At the r²SCAN level, BaCuAlSi2 (I-4m2) (+1.6% uniaxial strain along [001]) shows a lowest optical phonon at the zone centre (negative if imaginary) of 29.59 cm⁻¹.
According to PET-OMat-S (machine-learned potential), rhombohedral Cd5S2SeTe2 (R3m) has a lowest optical phonon at the zone centre (negative if imaginary) of 23.48 cm⁻¹, a mean lattice thermal conductivity at 300 K of 2.438 W/(m K), a lattice thermal conductivity across the c axis at 300 K of 2.677 W/(m K) and a mean lattice thermal conductivity at 300 K with a single isotope of each element of 2.462 W/(m K).
According to r²SCAN, trigonal MgZn5S6 (P3m1) has a lowest optical phonon at the zone centre (negative if imaginary) of 39.39 cm⁻¹, a mean electronic relative permittivity of 5.112, a long-wavelength refractive index (mean over directions) of 2.261 and a birefringence (extraordinary less ordinary index) of -0.014.
According to PET-MAD-S 1.6+D3(BJ) (machine-learned potential), monoclinic In3Ga3Se4Te2 (Cm) has a lowest optical phonon at the zone centre (negative if imaginary) of 40.61 cm⁻¹.
According to HSE06, trigonal Ag2InGaO4 (P-3m1) has a lowest optical phonon at the zone centre (negative if imaginary) of 30.21 cm⁻¹.
At the r²SCAN level, monoclinic silicon dioxide (C2) shows a lowest optical phonon at the zone centre (negative if imaginary) of 49.07 cm⁻¹, a mean electronic relative permittivity of 1.976 and a long-wavelength refractive index (mean over directions) of 1.406. Experimentally, SiO2 (amorphous) has an electronic permittivity of 2.25. Experimentally, SiO2 (amorphous, fused silica glass) has a refractive index of 1.458 (at 589 nm).
According to MACE-MPA-0 (machine-learned potential), tetragonal Hf2CO (P4/mmm) has a lowest optical phonon at the zone centre (negative if imaginary) of 116.8 cm⁻¹.
According to MACE-MPA-0+D3(BJ) (machine-learned potential), Zn3AsCl2I (Pm) has a lowest optical phonon at the zone centre (negative if imaginary) of 37.08 cm⁻¹.
According to BEEF-vdW, rhombohedral In3Al2AsSb4 (R3m) (-1.5% biaxial (0001) strain at constant perpendicular cell length) has a lowest optical phonon at the zone centre (negative if imaginary) of 24.67 cm⁻¹.
At the HSE06 level, hexagonal AgYZn4 (P6/mmm) shows a lowest optical phonon at the zone centre (negative if imaginary) of 68.73 cm⁻¹.
At the r²SCAN level, rhombohedral In6GaSb7 (R3m) (remark: metallic, and in good metals electrons carry most of the heat; the lattice part leaves out scattering by electrons, so may be too high) shows a lowest optical phonon at the zone centre (negative if imaginary) of 21.20 cm⁻¹, a mean lattice thermal conductivity at 300 K of 11.02 W/(m K), a lattice thermal conductivity across the c axis at 300 K of 11.60 W/(m K), a lattice thermal conductivity along the c axis at 300 K of 9.851 W/(m K) and a mean lattice thermal conductivity at 300 K with a single isotope of each element of 11.08 W/(m K).
According to PET-MAD-S 1.6 (machine-learned potential), rhombohedral Zr4CN3 (R-3m) (external pressure of 6 GPa) has a lowest optical phonon at the zone centre (negative if imaginary) of 121.7 cm⁻¹.
At the GFN1-xTB (tight binding) level, trigonal InGa5As6 (P31m) (-3% uniaxial strain parallel to [11-20]) shows a lowest optical phonon at the zone centre (negative if imaginary) of 38.39 cm⁻¹.
At the PET-MAD-S 1.6 (machine-learned potential) level, L12 VRh3 (+1.2% uniaxial strain parallel to [001]) shows a lowest optical phonon at the zone centre (negative if imaginary) of 137.2 cm⁻¹.
According to HSE06, orthorhombic Rb2Ag2HfS4 (C222) has a lowest optical phonon at the zone centre (negative if imaginary) of 16.75 cm⁻¹.
At the HSE06 level, TaTi2Ru3 (P4/mmm) shows a lowest optical phonon at the zone centre (negative if imaginary) of 101.6 cm⁻¹.